Simulation summary

Formula  Symmetry  System  Theory  (1/ρ)(dρ/dT) of the phonon-limited resistivity at 300 K in r2SCAN with any SOC correction [% per K]
BiSc3Te2  P63/mmc, #194  spin-orbit: if heavy  Ziman's formula (on r²SCAN's electron-phonon coupling, with PBEsol's spin-orbit correction)  0.364